Simulation summary

At the r²SCAN level, Ag9InAl2 [P4/mmm] shows a bare conduction-electron plasma energy Ep of 8.02 eV, a minimum principal-axis bare plasma energy ħω_p,min of 7.86 eV, a localised surface plasmon Q factor (−ε1/ε2) for 633 nm light of 1.8, an αs (opaque sample) of 18 %, a visible light transmittance of a 10 nm film of 37 % and an energy width ΔE of the hyperbolic window of 0.00 eV. At the CCSD(T) embedded in RPA+ level, diffusion of interstitial S in diamond-cubic silicon (net charge 0) shows a barrier to long-range migration in 3D of 1.53 eV. According to r²SCAN, Pt2ZrGa [Cmcm] has a Pt 5d partial density of states at the Fermi level per eV per Pt atom of 0.15, a Zr 4d partial density of states at the Fermi level per eV per Zr atom of 0.40, a Ga 4s partial density of states at the Fermi level per eV per Ga atom of 0.025 and a Ga 4p partial density of states at the Fermi level per eV per Ga atom of 0.23. At the r²SCAN+rVV10 level, Fm-3m VN(100) on Pbam PbZrO3(001) shows a closest atomic contact across the interface of 2.04 Å and an interface dipole Δ of 0.941 eV. According to r²SCAN+rVV10, PtSe2 on InSe has an interface binding energy of 12.91 meV/Å², a separation between the two sheets of 3.467 Å and an interface dipole Δ of 0.02 eV. At the r²SCAN with HSE06 band edges level, the point defect Na_{Ti} in rutile titania (optimal growth conditions for forming the defect) (remark: further charges may be stable) shows a formation energy (charge +1, Fermi level at VBM) of 4.82 eV, a formation energy (charge 0, Fermi level at VBM) of 5.46 eV, a formation energy (charge -1, Fermi level at VBM) of 6.49 eV and a formation energy (charge -3, Fermi level at VBM) of 6.99 eV. According to r²SCAN, NiAgZn4 [C2/m] has a heat of formation of -0.09 eV atom⁻¹. At the r²SCAN+rVV10 level, AgInSnSe4 [I-4] shows a volume of 27.8 A^3/atom. According to SevenNet-0 (machine-learned potential), CsBaAs [P-62m] has a lowest Γ-point phonon frequency excluding acoustic modes (imaginary reported as negative) of -29.66 cm-1. At the r²SCAN level, CaPdAs [P-6m2] shows a Pd 4d orbital occupancy per atom of 9.4, a DOS-weighted average of E − EF over occupied Pd 4d states of -3.10 eV, an As 4s orbital occupancy per atom of 1.7, a DOS-weighted average of E − EF over occupied As 4s states of -11.11 eV, an As 4p orbital occupancy per atom of 4.2 and a DOS-weighted average of E − EF over occupied As 4p states of -2.85 eV. According to r²SCAN, the (10-10) surface of ScTe [P63/mmc] (ending in Te (out of Sc2Te) over 2 Sc (out of Sc2Te) and 2 Te) has an E_surf of 0.56 J m⁻². According to RPA+ on r²SCAN's orbitals, a Schottky pair in rock-salt potassium hydride has a formation energy E_f with isolated, fully charged constituents of 1.97 eV.